DFT results

When monoclinic Al2GaPd (space group P21/m) is calculated with r2SCAN meta-GGA, the 44 component of the elastic stiffness tensor in Voigt notation is 54.3 GPa, the 55 component of the elastic stiffness tensor in Voigt notation is 20.5 GPa, the 66 component of the elastic stiffness tensor in Voigt notation is 62.9 GPa, the 15 component of the elastic stiffness tensor in Voigt notation is 1.4 GPa, the 25 component of the elastic stiffness tensor in Voigt notation is 4.6 GPa and the 35 component of the elastic stiffness tensor in Voigt notation is -9.8 GPa.
When cubic CdNi4Pr (space group F-43m) is calculated with r2SCAN meta-GGA, the 11 component of the elastic stiffness tensor in Voigt notation is 195 GPa, the 12 component of the elastic stiffness tensor in Voigt notation is 103 GPa and the 44 component of the elastic stiffness tensor in Voigt notation is 61.4 GPa.
When rhombohedral Mn4As6S3 (space group R3m) is calculated with r2SCAN meta-GGA, the 11 component of the elastic stiffness tensor in Voigt notation is 87.0 GPa, the 12 component of the elastic stiffness tensor in Voigt notation is 39.1 GPa, the 13 component of the elastic stiffness tensor in Voigt notation is 26.6 GPa, the 33 component of the elastic stiffness tensor in Voigt notation is 89.5 GPa, the 44 component of the elastic stiffness tensor in Voigt notation is 29.2 GPa and the 14 component of the elastic stiffness tensor in Voigt notation is 5.6 GPa.
When MnPtSbO6 (space group Pc) is calculated with r2SCAN+U, the 11 component of the elastic stiffness tensor in Voigt notation is 245 GPa, the 12 component of the elastic stiffness tensor in Voigt notation is 183 GPa, the 13 component of the elastic stiffness tensor in Voigt notation is 181 GPa, the 22 component of the elastic stiffness tensor in Voigt notation is 241 GPa, the 23 component of the elastic stiffness tensor in Voigt notation is 178 GPa and the 33 component of the elastic stiffness tensor in Voigt notation is 430 GPa.
When AuGa (space group Pnma) is calculated with r2SCAN meta-GGA, the 44 component of the elastic stiffness tensor in Voigt notation is 50.7 GPa, the 55 component of the elastic stiffness tensor in Voigt notation is 45.8 GPa and the 66 component of the elastic stiffness tensor in Voigt notation is 40.8 GPa.
We ran r2SCAN+U and HSE06 on monoclinic Fe5Si3O12 (space group Cc) and found that its 46 component of the elastic stiffness tensor in Voigt notation is -0.4 GPa.
When Ag2Au6Zn3 (space group C2/m) is calculated with r2SCAN meta-GGA, the 46 component of the elastic stiffness tensor in Voigt notation is -4.7 GPa.
We ran r2SCAN meta-GGA on Sc4SiAsSe2 (space group P2/m) and found that its 11 component of the elastic stiffness tensor in Voigt notation is 158 GPa, its 12 component of the elastic stiffness tensor in Voigt notation is 44.9 GPa, its 13 component of the elastic stiffness tensor in Voigt notation is 52.7 GPa, its 22 component of the elastic stiffness tensor in Voigt notation is 157 GPa, its 23 component of the elastic stiffness tensor in Voigt notation is 53.7 GPa and its 33 component of the elastic stiffness tensor in Voigt notation is 146 GPa.
We ran r2SCAN meta-GGA on tetragonal Ag5ZrMg4 (space group P4/mmm) and found that its 11 component of the elastic stiffness tensor in Voigt notation is 99.1 GPa, its 12 component of the elastic stiffness tensor in Voigt notation is 62.7 GPa, its 13 component of the elastic stiffness tensor in Voigt notation is 70.4 GPa, its 33 component of the elastic stiffness tensor in Voigt notation is 89.0 GPa, its 44 component of the elastic stiffness tensor in Voigt notation is 57.1 GPa and its 66 component of the elastic stiffness tensor in Voigt notation is 47.8 GPa.
We ran r2SCAN meta-GGA on orthorhombic CuHf2Ge4 (space group Cmcm) and found that its 11 component of the elastic stiffness tensor in Voigt notation is 224 GPa, its 12 component of the elastic stiffness tensor in Voigt notation is 83.2 GPa, its 13 component of the elastic stiffness tensor in Voigt notation is 85.8 GPa, its 22 component of the elastic stiffness tensor in Voigt notation is 181 GPa, its 23 component of the elastic stiffness tensor in Voigt notation is 86.2 GPa and its 33 component of the elastic stiffness tensor in Voigt notation is 233 GPa.
When tetragonal Rh3CoTi4 (space group P4/mmm) is calculated with r2SCAN meta-GGA, the 11 component of the elastic stiffness tensor in Voigt notation is 277 GPa, the 12 component of the elastic stiffness tensor in Voigt notation is 126 GPa, the 13 component of the elastic stiffness tensor in Voigt notation is 170 GPa, the 33 component of the elastic stiffness tensor in Voigt notation is 260 GPa, the 44 component of the elastic stiffness tensor in Voigt notation is 62.5 GPa and the 66 component of the elastic stiffness tensor in Voigt notation is 63.1 GPa.
When monoclinic C6H6AgLiN4 (space group P21/c) is calculated with r2SCAN+rVV10, the 46 component of the elastic stiffness tensor in Voigt notation is 2.1 GPa.
When monoclinic MnSc3Si3 (space group C2/m) is calculated with r2SCAN meta-GGA, the 11 component of the elastic stiffness tensor in Voigt notation is 194 GPa, the 12 component of the elastic stiffness tensor in Voigt notation is 58.3 GPa, the 13 component of the elastic stiffness tensor in Voigt notation is 43.2 GPa, the 22 component of the elastic stiffness tensor in Voigt notation is 183 GPa, the 23 component of the elastic stiffness tensor in Voigt notation is 64.6 GPa and the 33 component of the elastic stiffness tensor in Voigt notation is 211 GPa.
When orthorhombic GaIn2Rh2 (space group Immm) is calculated with r2SCAN meta-GGA, the 44 component of the elastic stiffness tensor in Voigt notation is 42.3 GPa, the 55 component of the elastic stiffness tensor in Voigt notation is 51.8 GPa and the 66 component of the elastic stiffness tensor in Voigt notation is 81.1 GPa.
When orthorhombic Al8Zn3Sr3 (space group Immm) is calculated with r2SCAN meta-GGA, the 44 component of the elastic stiffness tensor in Voigt notation is 47.0 GPa, the 55 component of the elastic stiffness tensor in Voigt notation is 35.6 GPa and the 66 component of the elastic stiffness tensor in Voigt notation is 45.2 GPa.
When olivine NiMgSiO4 is calculated with r2SCAN+U, the 11 component of the elastic stiffness tensor in Voigt notation is 212 GPa, the 12 component of the elastic stiffness tensor in Voigt notation is 83.0 GPa, the 13 component of the elastic stiffness tensor in Voigt notation is 88.0 GPa, the 22 component of the elastic stiffness tensor in Voigt notation is 240 GPa, the 23 component of the elastic stiffness tensor in Voigt notation is 94.7 GPa and the 33 component of the elastic stiffness tensor in Voigt notation is 328 GPa.
We ran r2SCAN meta-GGA on tetragonal In7Ir2Zr (space group I4/mmm) and found that its 11 component of the elastic stiffness tensor in Voigt notation is 163 GPa, its 12 component of the elastic stiffness tensor in Voigt notation is 62.9 GPa, its 13 component of the elastic stiffness tensor in Voigt notation is 78.2 GPa, its 33 component of the elastic stiffness tensor in Voigt notation is 158 GPa, its 44 component of the elastic stiffness tensor in Voigt notation is 47.3 GPa and its 66 component of the elastic stiffness tensor in Voigt notation is 40.4 GPa.
We ran r2SCAN+U on Cs4Fe2O5 (space group C2/c) and found that its 46 component of the elastic stiffness tensor in Voigt notation is 6.7 GPa.
When AgAlSiSe4 (space group I-4) is calculated with r2SCAN+rVV10 and r2SCAN, the 11 component of the elastic stiffness tensor in Voigt notation is 58.8 GPa, the 12 component of the elastic stiffness tensor in Voigt notation is 20.4 GPa, the 13 component of the elastic stiffness tensor in Voigt notation is 36.6 GPa, the 33 component of the elastic stiffness tensor in Voigt notation is 53.7 GPa, the 44 component of the elastic stiffness tensor in Voigt notation is 24.8 GPa and the 66 component of the elastic stiffness tensor in Voigt notation is 18.5 GPa.
When orthorhombic TiS3 (titanium trisulphide) (space group Cmcm) is calculated with r2SCAN+rVV10 (remark: elastically unstable), the 11 component of the elastic stiffness tensor in Voigt notation is 114 GPa, the 12 component of the elastic stiffness tensor in Voigt notation is 6.6 GPa, the 13 component of the elastic stiffness tensor in Voigt notation is 20.8 GPa, the 22 component of the elastic stiffness tensor in Voigt notation is 53.7 GPa, the 23 component of the elastic stiffness tensor in Voigt notation is 16.0 GPa and the 33 component of the elastic stiffness tensor in Voigt notation is 173 GPa.
We ran r2SCAN meta-GGA on tetragonal Zn4AgLa5 (space group P4/mmm) and found that its 11 component of the elastic stiffness tensor in Voigt notation is 73.4 GPa, its 12 component of the elastic stiffness tensor in Voigt notation is 39.7 GPa, its 13 component of the elastic stiffness tensor in Voigt notation is 39.8 GPa, its 33 component of the elastic stiffness tensor in Voigt notation is 68.4 GPa, its 44 component of the elastic stiffness tensor in Voigt notation is 32.4 GPa and its 66 component of the elastic stiffness tensor in Voigt notation is 34.5 GPa.
We ran r2SCAN meta-GGA on orthorhombic WSc3B7 (space group Cmcm) and found that its 44 component of the elastic stiffness tensor in Voigt notation is 208 GPa, its 55 component of the elastic stiffness tensor in Voigt notation is 225 GPa and its 66 component of the elastic stiffness tensor in Voigt notation is 204 GPa.
We ran r2SCAN+U on tetragonal Nb2Ti2BaO6 (space group P4/mmm) and found that its 11 component of the elastic stiffness tensor in Voigt notation is 391 GPa, its 12 component of the elastic stiffness tensor in Voigt notation is 108 GPa, its 13 component of the elastic stiffness tensor in Voigt notation is 110 GPa, its 33 component of the elastic stiffness tensor in Voigt notation is 323 GPa, its 44 component of the elastic stiffness tensor in Voigt notation is 83.6 GPa and its 66 component of the elastic stiffness tensor in Voigt notation is 118 GPa.
We ran r2SCAN meta-GGA on monoclinic CuRh3 (space group C2/m) and found that its 11 component of the elastic stiffness tensor in Voigt notation is 444 GPa, its 12 component of the elastic stiffness tensor in Voigt notation is 132 GPa, its 13 component of the elastic stiffness tensor in Voigt notation is 161 GPa, its 22 component of the elastic stiffness tensor in Voigt notation is 442 GPa, its 23 component of the elastic stiffness tensor in Voigt notation is 177 GPa and its 33 component of the elastic stiffness tensor in Voigt notation is 403 GPa.